Compound  Symmetry  Theory  Remark  Magnetic moment [μB/formula unit]
Zr$_{15}$MoO$_6$N$_{18}$  R3, no. 146  DFT (r2SCAN)  -  0.00
potassium scandium molybdate  P$\bar{3}$m1, no. 164  DFT (r2SCAN)  -  0.00
Nb$_2$CoB$_2$  P4/mbm, no. 127  DFT (r2SCAN)  -  2.0
Cs2SnGeBr6  Pm  r²SCAN+rVV10  -  0.00
WTe$_2$SO$_{12}$  P$\bar{1}$, no. 2  r²SCAN+D4  -  0.00
Na2VCoH6  Fm-3m  r²SCAN+rVV10  -  4.0
VPdGa  P-62m  DFT (LDA)  -  0.23
BaLa2Mn4As4O2  I4/mmm  DFT (r2SCAN)  -  0.00
LiAg$_2$AsTeS$_3$  Pmn2$_1$, no. 31  DFT (r2SCAN)  -  0.00
lithium metagermanate  P6$_1$, no. 169  DFT (r2SCAN)  -  0.00
VCrB$_4$  Pmma, no. 51  DFT (PBEsol)  another spin order may be lower  0.95
Sc$_2$Mn$_3$Ir  R$\bar{3}$m, no. 166  hybrid DFT (HSE06)  doubtful: it relaxed to a cell whose proportions differ from the given one's by over 8%; another spin order may be lower  11.08
Bi$_3$O$_2$SBr$_3$  P4mm, no. 99  r²SCAN+rVV10  -  0.00
PaMg2  R-3m  DFT (r2SCAN)  -  0.92
NaNb(BO$_3$)$_2$  P$\bar{3}$1c, no. 163  DFT (r2SCAN)  -  0.00
Na$_3$LiFe$_4$S$_8$  P1, no. 1  DFT (PBEsol)  -  0.00
thortveitite-type cobalt pyrophosphate  -  r²SCAN+rVV10  other calculations of this phase find no net moment  6.00
Y$_2$PaPO$_4$  R$\bar{3}$m, no. 166  DFT (r2SCAN)  -  0.00
NbMn$_2$ Laves phase  -  DFT (PBE)  in its own antiferromagnetic order  0.00
Sc$_2$MnOs$_3$  P6$_3$/mmc, no. 194  DFT (r2SCAN)  -  0.00
KLuP$_2$S$_6$  P312, no. 149  DFT (r2SCAN)  -  0.00
ZrZn  Pm-3m  DFT (r2SCAN)  -  0.00
Ge$_3$Se$_5$F$_2$  C222$_1$, no. 20  HSE06+D3  -  0.00
CsInSe  Cmcm  DFT (r2SCAN)  -  0.00
Sr$_4$Hf$_3$RuO$_{12}$  P4/mmm, no. 123  DFT (r2SCAN)  another spin order may be lower  2.18
Ba2CuNiO4  C2/m  DFT (PBEsol)  another spin order may be lower  1.00
ScFeC$_2$  Amm2, no. 38  HISS  other calculations of this phase find no net moment  1.74
LaNiB  P213  DFT (PBE)  -  0.00
lead telluride  P6$_3$/mmc, no. 194  r²SCAN+rVV10  -  0.00
HfNiSi  Pnma, no. 62  DFT (r2SCAN)  -  0.00
Mn2SiN  P63/mmc  DFT (r2SCAN)  -  0.00
LiLaTl  P$\bar{6}$2m, no. 189  DFT (r2SCAN)  -  0.00